SOGGA11 predicts that BaAl2O4 (space group P6322) has a cell volume (Z = 2) of 219.7 Å³ and a volume per atom of 15.69 Å³.

r2SCAN meta-GGA predicts that rhombohedral PtZr3S6Se2 (space group No. 166) has a cell volume (hexagonal axes, Z = 3) of 844.2 Å³ and a volume per atom of 23.45 Å³.

PET-OMat-S (machine-learned potential) gives AlB2-type hafnium diboride (space group No. 191) a cell volume (3 atoms) of 29.86 Å³.

r2SCAN meta-GGA predicts that tetragonal Fe3Ni12Rh (space group No. 123) has a cell volume of 176.0 Å³ and a number of formula units Z of 1.

r2SCAN+rVV10 predicts that BiMnSbSeS3 (space group Cmc21) has a cell volume of 675.4 Å³ and a number of atoms in the cell of 28.

PET-OMAD-S+D3(BJ) (machine-learned potential) gives tetragonal CuCd2InSe4 (space group No. 121) a cell volume (Z = 2) of 403.1 Å³.

r2SCAN meta-GGA predicts that rhombohedral Ti3H (space group No. 166) has a cell volume (hexagonal axes) of 327.4 Å³ and a number of atoms in the cell of 24.

DFT (PBE) predicts that CaZn2AsBi (space group P3m1) has a cell volume (Z = 1) of 123.7 Å³.

r2SCAN meta-GGA gives CaAl2Si2-type BaMg2As2 a cell volume of 135.2 Å³, a number of atoms in the cell of 5 and a volume per atom of 27.03 Å³.

r2SCAN+rVV10 gives Li3TlF6 (space group P31c) a cell volume (20 atoms) of 213.8 Å³ and a volume per atom of 10.69 Å³.

DFT (PBEsol) gives Ca2Mg3Zn (space group R-3m) a cell volume (hexagonal axes) of 454.7 Å³ and a number of atoms in the cell of 18.

r2SCAN meta-GGA gives tetragonal BaLa4Si3 (space group No. 140) a cell volume (Z = 4) of 943.4 Å³.